DFT results

r²SCAN predicts that tetragonal La₂Mn₄Si₃H₂ (I4/mmm, No. 139) has a magnetic moment per formula unit of 0.00 μB.
r²SCAN gives monoclinic Mg₂MnTaN₄ (P2/m, No. 10) a total spin moment of 3.83 μB/formula unit.
TM gives tetragonal Co₂FeSn (P4/mmm, No. 123) (remark: another spin order may be lower) a magnetic moment of 5.59 μB per formula unit.
r²SCAN gives AgSbO3 (Fd-3m) a magnetic moment per formula unit of 0.00 μB.
r²SCAN+rVV10 predicts that trigonal dititanium carbide (R-3m, No. 166) has a magnetic moment of 0.00 μB per formula unit.
HSE predicts that FeAlH6 (R-3) (remark: another spin order may be lower) has a magnetic moment of 1.00 μB per formula unit.
r²SCAN+rVV10 predicts that perovskite lanthanum indate has a net magnetic moment of 0.00 μB/formula unit.
r²SCAN+rVV10 gives orthorhombic SbAsS₃ (Pnma, No. 62) a net moment per formula unit of 0.00 μB.
PBEsol+SOC gives tetragonal FeAlSn (I4mm, No. 107) (remark: other calculations of this phase find no net moment) a total magnetic moment per formula unit of 1.00 μB.
PBE+U gives cubic KMn₄Fe₃O₁₂ (Im-3, No. 204) (remark: another spin order may be lower) a total magnetic moment of 1.0 μB/formula unit.
r²SCAN predicts that monoclinic TlAgTiTe₃ (P2₁/m, No. 11) has a magnetic moment per formula unit of 0.00 μB.
WC gives tetragonal HfZrTi₂Mn₂Ru₂ (P-4m2, No. 115) (remark: another spin order may be lower) a net magnetic moment of 0.60 μB per formula unit.